| Compound | Symmetry | System | Method | Remark | Result |
|---|---|---|---|---|---|
| PtSeCl | P42/mmc | - | r2SCAN meta-GGA | - | K0 37 GPa |
| Ta3Se | Pm-3n | - | PET-OMat-S (machine-learned potential) | - | lowest Γ-point phonon frequency excluding acoustic modes (imaginary reported as negative) 62.41 cm-1 |
| Sr2SnSe3 | Immm | - | r2SCAN+SOC | - | hole-band spin splitting 0.00 meV; α (VB spin splitting) 0.00 eV Å; conduction-band spin splitting 0.00 meV; spin-splitting parameter α of the conduction band 0.00 eV Å |
| NbMoRu | P4/nmm, No. 129 | - | r2SCAN meta-GGA | - | Nb 4d PDOS per atom integrated over occupied states 4.0; centre of gravity of the occupied Nb 4d states with respect to the Fermi energy -3.01 eV; Mo 4d PDOS per atom integrated over occupied states 5.2; centre of gravity of the occupied Mo 4d states with respect to the Fermi energy -2.64 eV; Ru 4d PDOS per atom integrated over occupied states 7.3; centre of gravity of the occupied Ru 4d states with respect to the Fermi energy -2.87 eV |
| ordered SnTe0.875S0.125 | R3m, No. 160 | - | r2SCAN+rVV10 | - | density 6.21 g/cc; E_hull (compound itself excluded from the hull) 21 meV per atom; cohesive energy (E_coh) 3.31 eV per atom; density of states at the Fermi energy 0.00 per eV per atom |
| TaMoTe4 | Pmn21, No. 31 | - | r2SCAN+rVV10 | - | ωp 2.26 eV; Fermi velocity vF (rms) 3.71 ×10⁵ m/s; λ × ρ0 37.6 ×10⁻¹⁶ Ω m²; plasma frequency along the direction where it is lowest 1.28 eV; plasma frequency along the direction where it is highest 3.16 eV; ρ × λ (best axis) 21.1 ×10⁻¹⁶ Ω m² |
| PdPt4S8 | R-3m, No. 166 | at a temperature of 600 K | r2SCAN meta-GGA | - | 50% thermal conductivity accumulation frequency at 100 nm grain size 55 cm-1; 90% thermal conductivity accumulation frequency at 100 nm grain size 210 cm-1 |
| Sr2InAlO5 | Cmc21, No. 36 | - | r2SCAN meta-GGA | - | longitudinal piezoelectric e constant maximised over direction 0.75 C/m2; longitudinal d_max 11.0 pC/N; maximum piezoelectric strain constant in shear 10.0 pC/N; unsigned hydrostatic piezo coefficient dh 6.5 pC/N; maximum longitudinal g coefficient 107 mV m/N; maximum piezoelectric coupling k² for the thickness mode 6.0 % |
| Ba2LuReO6 | Fm-3m | - | r2SCAN meta-GGA | - | distance between the nearest rhenium and oxygen atoms 1.97 angstrom; distance between the nearest lutetium and oxygen atoms 2.19 angstrom; distance between the nearest barium and oxygen atoms 2.94 angstrom |
| InPbTe2 | P4/mmm, No. 123 | - | SCAN | doubtful: it includes the strain energy of another functional's geometry | formation energy per atom -0.33 eV per atom |
| MgPt2O6 | P-31m, No. 162 | - | r2SCAN meta-GGA | metallic, and in good metals electrons carry most of the heat | B/G ratio 2.11; vl 5.19 km s⁻¹; shear wave velocity 2.80 km s⁻¹; mean acoustic wave velocity 3.12 km s⁻¹; θD 418 K; κ_min 1.2 W/m·K |
| Al(110)/BeO(10-10) contact | - | - | r2SCAN+rVV10 with HSE06 band edges | this method failed a lab check: a barrier's change between two metals on one substrate | φBn 4.36 eV; φBp 5.24 eV |
| Cu2PdAuSn2 | I4mm, No. 107 | (1,1) superlattice | HSE03+SOC | - | density of electronic states g(E) within roughly 0.4 eV on either side of the Fermi level 0.273 states/eV per atom |
| Pb2SiO4 | Pmc21 | on the lattice of Pb2GeO4 | DFT (PBEsol) | - | calculated Eg^dir 1.624 eV |
| largely disordered Zr3Sr on amorphous Al2O3 with 2 O/nm² between them | - | - | r2SCAN with HSE06 band edges | a learned potential made the glass; doubtful | φBp 5.201 eV |
| Rb2Sc2In2O7 | P-31m, No. 162 | - | r2SCAN meta-GGA | - | mn* parallel to the (001) plane 0.50 mₑ; effective electron mass in the c direction 0.52 mₑ |
| Zr2GaC | P63/mmc | - | HISS | doubtful: it includes the strain energy of another functional's geometry | relative energy vs. the R3m polymorph -37.77 meV per atom |
| Ba6ZrSe5S3 | Fmm2 | - | DFT (PBEsol) | - | average ε∞ 5.350; polarization-averaged long-wavelength refractive index 2.313 |
| La3RuBr3 | I4132, No. 214 | - | r2SCAN+rVV10 | - | unscreened free-carrier plasma energy ħω_p 1.32 eV; lowest volume plasmon energy Ep 10.51 eV; solar energy absorption of an opaque layer 70 %; luminous transmittance of a 10 nm thick film 46 %; mean imaginary part of the interband dielectric function from 800 to 2500 nm 5.9 |
| C9H10AgClN6O4 | P-1 | - | HSE06 hybrid DFT | - | calculated minimum direct energy gap 3.48 eV; calculated band gap in the presence of spin-orbit coupling 3.45 eV |
| RbCdClBr2 | P21/m | - | r2SCAN+D3(BJ)-ATM | - | lowest Γ-point phonon frequency excluding acoustic modes (imaginary reported as negative) 40.02 cm-1; average ε∞ 3.084; polarization-averaged long-wavelength refractive index 1.756 |
| SrMg2P2 | I4/mmm | - | B1WC | - | calculated E_gap 1.38 eV |
| ordered Mg0.5Cd0.5SiP2 | I-4, No. 82 | at a temperature of 600 K | r2SCAN meta-GGA | - | lattice heat conductivity 6.1 W/m·K; isotopically pure lattice thermal conductivity 6.1 W/m·K; lattice thermal conductivity including grain-boundary scattering (100 nm grains) 3.1 W/m·K; lattice thermal diffusivity (D_lat) 3.2 mm²/s; constant-volume volumetric heat capacity ρc_v 1.88 MJ/(m³ K); heat-capacity-weighted mean anharmonic linewidth relative to frequency (%) 1.7 |
| ZnZr4N2S | P-6m2, No. 187 | - | r2SCAN meta-GGA | - | intensity reflection coefficient at 450 nm 49 %; intensity reflection coefficient at 550 nm 53 %; intensity reflection coefficient at 633 nm 58 %; intensity reflection coefficient at 650 nm 59 % |